| Compound | Space group | Method | Remark | Result |
|---|---|---|---|---|
| MnFeO₂(OH) | P3̄m1 | r2SCAN+U+rVV10 | - | unit cell volume (Z = 2) 122.8 Å³ |
| NaS (disodium disulfide) | Cmce | MS0 | doubtful: it relaxed to a cell whose proportions differ from the given one's by over 8% | unit cell volume (16 atoms) 363.2 Å³ |
| YRh₂PtB | P4/mmm | PET-OMat-S (machine-learned potential) | - | unit cell volume (Z = 1) 75.81 Å³ |
| Ge₂AsP | Cm | PET-OMAD-S+D3(BJ) (machine-learned potential) | - | unit cell volume 478.1 Å³; number of formula units Z 6 |